Computed values

Compound & Space group & Theory & ħω_p [eV] & Root mean square (RMS) electron velocity on the Fermi surface [×10⁵ m/s] & ρ0 × λ [×10⁻¹⁶ Ω m²] & Lowest plasma frequency ωp [eV] & ωp,max [eV] & ρ0λ along the best axis [×10⁻¹⁶ Ω m²] \\
\hline
intermetallic La2IrPt4Ga3 & P-4m2, no. 115 & r²SCAN & 3.30 & 3.34 & 16.4 & 2.57 & 3.61 & 14.4 \\
intermetallic Mg2NiPd & P4/mmm, no. 123 & r²SCAN & 6.29 & 8.44 & 11.3 & 6.21 & 6.33 & 11.0 \\